Simulation summary

crystal & space group & functional & result \\
\hline
InGaTe2 & R3m & MACE-MPA-0+D3(BJ) (machine-learned potential) & volume of the unit cell (hexagonal axes) 377.0 Å³; number of formula units Z 3 \\
CoNi3Si4 & Pm & PET-OMAD-S (machine-learned potential) & unit cell volume (Z = 1) 93.81 Å³; volume per atom 11.73 Å³ \\
Ru (elemental ruthenium) & R$\bar{3}$m, No. 166 & TPSS & cell volume V (hexagonal axes) 122.7 Å³; number of atoms in the cell 9 \\
GaY$_{3}$Zn$_{2}$ & P4/mmm, No. 123 & LDA & unit cell volume (6 atoms) 126.4 Å³ \\
Fe$_{13}$O$_{30}$Ti$_{7}$ & P1, No. 1 & r²SCAN+U & volume of the unit cell 522.5 Å³; number of formula units Z 1; volume per atom 10.45 Å³ \\
Nb$_{4}$O$_{5}$ & I4/m, No. 87 & r²SCAN & unit cell volume (18 atoms) 198.2 Å³ \\
CGaHfNb & Pm, No. 6 & PBEsol & cell volume V (8 atoms) 119.3 Å³; volume per atom 14.91 Å³ \\
B$_{2}$CoFe$_{2}$Ni & Fmm2, No. 42 & PBE & unit cell volume 213.2 Å³; number of atoms in the cell 24 \\